Calculated properties

compound & space group & case & theory & remark & result & observed \\
\hline
Sc4Ni2ZnGa & R-3m, rhombohedral & - & r²SCAN & - & E_hull 44 meV/atom; cohesive energy (E_coh) 4.20 eV atom⁻¹; density of states at the Fermi energy 0.63 per eV per atom; γ_band 11.84 mJ/(mol K²); crystallographic density Dx 5.25 g/cc & - \\
KLi4Pd3F12 & Im-3, cubic & - & r²SCAN & - & CV at 50 K 66 J/(mol K); CV at 100 K 192 J/(mol K); CV at 200 K 356 J/(mol K); CV at 298 K 422 J/(mol K); CV at 600 K 478 J/(mol K); CV at 1000 K 490 J/(mol K) & - \\
chalcopyrite CuAlSe2 & I-42d, tetragonal & - & PET-OMAD-S (machine-learned potential) & - & coefficient of linear expansion at 300 K averaged over the three principal axes 6.837 10⁻⁶/K; Grüneisen γ(300 K) 0.802; Cp (300 K) 92.48 J/(mol K); S at 298.15 K 136.96 J/(mol K) & - \\
EuSi2 & P6/mmm & - & r²SCAN & - & E_hull 40 meV/atom; cohesive energy (E_coh) 4.37 eV atom⁻¹; density of states at the Fermi energy 0.48 per eV per atom; γ_band 3.39 mJ/(mol K²); crystallographic density Dx 5.66 g/cc & EuSi2 (I41/amd): density 5.5 g/cm³ \\
In-doped AuPb2 (In on 5/16 Pb sites) & - & - & r²SCAN & it fails the test of stability & volume change on formation from the elements -2.01 %; formation enthalpy ΔHf -0.0996 eV/atom; E_hull (compound itself excluded from the hull) 0.054 eV/atom & - \\
BaGa2AlGe & Imm2, orthorhombic & - & r²SCAN & - & E_hull 84 meV/atom; cohesive energy (E_coh) 3.45 eV atom⁻¹; density of states at the Fermi energy 0.26 per eV per atom; γ_band 3.05 mJ/(mol K²); crystallographic density Dx 5.50 g/cc & - \\
Fe5Si7 & I4mm, tetragonal & ε_biax = -2% in the (001) plane & PBEsol+DMFT & - & Sommerfeld coefficient γ 47.14 mJ/(mol K²) & - \\
Cr4SiSe8 & F-43m & - & r²SCAN & - & CV at 50 K 81 J/(mol K); CV at 100 K 188 J/(mol K); CV at 200 K 274 J/(mol K); CV at 298 K 300 J/(mol K); CV at 600 K 318 J/(mol K); CV at 1000 K 322 J/(mol K) & - \\
VCoSi & Pnma & - & PBEsol+DMFT at 600 K with a fixed double counting & - & proportion of states on the magnetic ions at the poorer edge of the DMFT band gap, defined as 0 if the gap is absent or set by a broad band 0.00 %; electronic heat capacity coefficient by DMFT 3.84 mJ/(mol K²) & - \\
Mn3Co3Si2 & R3m, rhombohedral & - & r²SCAN & - & E_hull 23 meV/atom; cohesive energy (E_coh) 4.57 eV atom⁻¹; density of states at the Fermi energy 0.32 per eV per atom; γ_band 6.00 mJ/(mol K²); crystallographic density Dx 7.37 g/cc & - \\
Mn3Ir & P63/mmc, hexagonal & - & r²SCAN & - & lattice vibrational entropy at 50 K 10.8 J/(mol K); lattice vibrational entropy at 100 K 40.4 J/(mol K); lattice vibrational entropy at 200 K 93.2 J/(mol K); lattice vibrational entropy at 298 K 129.6 J/(mol K); lattice vibrational entropy at 600 K 196.8 J/(mol K); lattice vibrational entropy at 1000 K 247.2 J/(mol K) & - \\
RhAuIn4 & P4/mmm, tetragonal & - & PBEsol+DMFT & - & Sommerfeld coefficient γ 6.708 mJ/(mol K²) & - \\
Sc2Cu3Au & P4mm, tetragonal & - & r²SCAN & - & E_hull 30 meV/atom; cohesive energy (E_coh) 4.27 eV atom⁻¹; density of states at the Fermi energy 0.34 per eV per atom; γ_band 4.80 mJ/(mol K²); crystallographic density Dx 8.38 g/cc; formation energy per atom including spin-orbit coupling -0.418 eV atom⁻¹ & - \\
Ba2ZrIrO6 & Fm-3m & - & r²SCAN & - & E_hull 2 meV/atom; cohesive energy (E_coh) 6.13 eV atom⁻¹; density of states at the Fermi energy 0.36 per eV per atom; γ_band 8.4 mJ/(mol K²); crystallographic density Dx 7.87 g/cc; formation energy per atom including spin-orbit coupling -2.751 eV atom⁻¹ & - \\
4H-SiC & P63mc & at 7.5 GPa & PBEsol & - & S at 298.15 K 16.632 J/(mol K) & SiC (phase not stated) at ambient pressure: standard entropy 16.61 J/(mol K) (298.15 K) \\
CaZn2As2 & P-3m1, trigonal & - & PBEsol & - & lowest zone-centre optic mode frequency (negative when imaginary) 60.37 1/cm; coefficient of linear expansion at 300 K averaged over the three principal axes 14.13 10⁻⁶/K; in-plane (⊥ c) coefficient of linear thermal expansion at 300 K 11.95 10⁻⁶/K; linear expansion coefficient α∥c at 300 K 18.49 10⁻⁶/K; Grüneisen γ(300 K) 1.406; Cp (300 K) 121.00 J/(mol K) & - \\